Simulation summary

At the r²SCAN+rVV10 level, the cesium palladium selenide Cs2Pd3Se4 [No. 69] shows a maximum phonon wavenumber of 251 cm^-1, a DOS-weighted average phonon frequency ωav of 128 cm^-1, a Debye temperature θD from the average phonon frequency of 246 K, a width of the largest phonon bandgap of 19 cm^-1, a zero-point vibrational energy of 23.8 meV/atom and a constant-volume specific heat capacity at 298 K of 0.239 J/g·K. According to DFT (r2SCAN), the Ba-Pt-Zn compound BaPtZn [No. 187] (remark: metallic, and in good metals electrons carry most of the heat) has an electronic thermal conductivity κe at room temperature estimated using the Wiedemann-Franz law of 40 W/(m K), a Pugh's ductility index (B/G) of 2.62, a longitudinal wave velocity of 3.23 km s⁻¹, a vt of 1.63 km s⁻¹, a vm of 1.82 km s⁻¹, a Debye temperature of 183 K and a minimal lattice thermal conductivity (k_min) of 0.41 W/(m K). At the hybrid DFT (HSE06) level, TiPo3O8 [No. 206] shows a formation energy of -1.47 eV atom⁻¹. At the PET-MAD-S 1.6+D3(BJ) (machine-learned potential) level, C20Cl14N4 [No. 2] (at p = 3 GPa) shows a V/N of 14.7 Å3/atom. At the Boltzmann equation in r²SCAN level, GdS2 (gadolinium disulfide) [No. 14] shows a proportion of κL due to wave-like phonon tunnelling at room temperature (Boltzmann equation, r2SCAN) of 6.00 % and a mean relative phonon linewidth at room temperature (r2SCAN) of 1.9 %. At the r²SCAN+U level, Cu3TiBr2F6 [No. 12] shows a V/N of 18.3 Å3/atom. At the HSE06 + SOC level, holes in CsBrF6 (cesium hexafluorobromate) [No. 148] (remark: The holes are so heavy that they may hop rather than move in bands, which the calculation assumes) shows a thermopower S with 1e+18 carriers/cm³ at 900 K of 835 μV/K, a thermopower S with 1e+19 carriers/cm³ at 900 K of 637 μV/K, a thermopower S with 1e+20 carriers/cm³ at 900 K of 438 μV/K and a thermopower S with 1e+21 carriers/cm³ at 900 K of 236 μV/K. At the DFT (r2SCAN) level, Sc5MoN6 [C2/m] shows an EFG Vzz (Mo) of -0.59 ×10²¹ V/m², an EFG asymmetry parameter η at the Mo site of 0.68, a Mo NQCC (absolute value) of 0.315 MHz and a highest-frequency Mo NQR line of 0.088 MHz. At the r²SCAN+rVV10 level, RbNp2S4 [P2/m] shows a total spin moment (SOC included) of 6.74 μB per formula unit. According to r²SCAN+U, the (121) surface of NbMoO4 [Pca21] (remark: may be polar) has an E_surf of 1.30 J/m^2. At the DFT (r2SCAN) level, CsKAuBi [Ama2] (remark: doubtful) shows a low-frequency dielectric constant of 12.7. At the r²SCAN+rVV10 level, W5Mo [Cmmm] shows a formation energy of 0.01 eV atom⁻¹. According to r²SCAN+rVV10, CsMg2In2Cl7 [R32] has an electron band mass of 1.10 m0. At the DFT (r2SCAN) level, the La-Zn-Sn compound La5Zn4Sn [No. 123] shows a La 5d contribution to N(EF) in states per eV per La atom of 1.09, a La 4f contribution to N(EF) in states per eV per La atom of 0.11, a Zn 3d contribution to N(EF) in states per eV per Zn atom of 0.015, a Sn 5s contribution to N(EF) in states per eV per Sn atom of 0.041 and a Sn 5p contribution to N(EF) in states per eV per Sn atom of 0.35. At the rev-vdW-DF2 level, the scandium telluride ScTe2 [No. 164] shows a depth of the highest occupied state below the vacuum level in an isolated layer of 5.81 eV, a vacuum level difference across the freestanding monolayer of 0.00 eV, a theoretical band gap shift of the free-standing single layer relative to the bulk of 0.00 eV and a 2D magnetization M2D of a freestanding layer of 0 μB per nm². At the DFT (r2SCAN) level, ThCr2Ge2 [I4/mmm] shows a nearest-neighbour Ge–Ge distance of 2.51 Å, a nearest-neighbour bond length d(Cr–Ge) of 2.54 Å and a nearest-neighbour bond length d(Th–Ge) of 3.22 Å. At the r²SCAN+rVV10 level, the (001) surface of C14H14MnN2O5S2 [No. 15] (terminated by H (out of CHS), with half a plane of H, CS (out of CHS), H, C, 2 C, O, CH, C, HO, C, N, H, H, MnO, H, H, N, C, HO, C, CH, O, 2 C, C, H and CHS beneath) shows an E_surf of 0.17 J/m^2. According to r²SCAN with HSE06 band edges, Mg(Y) in lutetium yttrium oxide LuY3O6 [No. 5] (Wyckoff site 4c, atomic coordinates 0.0, 0.28, 0.25) has a zero-phonon line energy E_ZPL for capture of an electron by the defect with charge 0 of 4.54 eV, a reorganisation energy λ for electron capture by a centre of charge 0 of 1.04 eV, an average phonon energy for electron capture in charge state 0 of 49 meV, a Huang–Rhys factor (lower bound) for electron capture in the 0 charge state of 21.3, a classical barrier for nonradiative electron capture in the 0 charge state of 2.94 eV and an emission maximum assuming radiative electron capture by a center of charge 0 of 3.50 eV. According to r²SCAN+rVV10, Ge2S3 [No. 62] (evaluated at temperature T = 300 K) has a median mean free path of heat carriers of 16 nm, a κ-weighted median phonon speed of 2.2 km s⁻¹ and a median phonon lifetime (heat-carrying modes) of 6.6 ps. At the DFT (PBEsol) level, α-strontium metasilicate [No. 15] ((100) biaxial strain, ε∥ = +1.6%, ε⊥ = 0) (remark: without LO-TO splitting) shows a highest Γ-point phonon frequency of 1102 cm^-1. According to DFT (r2SCAN), the manganese tantalum oxide Mn3Ta7O20 [No. 65] (remark: the magnetic order is undecided) has a net magnetization of 0.47 μ_B/atom. At the hybrid DFT (HSE06) level, the N(i)–N(i) pair in monoclinic hafnium oxide (remark: the host may rearrange around N_i–N_i(-4); N_i–N_i(-4) may not be converged) shows a (2-/4-) charge transition level above the VBM of 4.01 eV and a (2-/4-) charge transition level below the CBM of 1.68 eV. According to DFT-LDA, LiHfIrSn [F-43m] has an electron band mass of 1.13 m0. At the PBEsol+DMFT level, the Co-In-Al compound CoInAl4 [No. 6] shows a long-time d-shell moment in the paramagnet (maximum over sites) of 0.151 μB, an instantaneous d-shell moment (maximum over sites) of 1.343 μB and a mass enhancement factor of 1.208.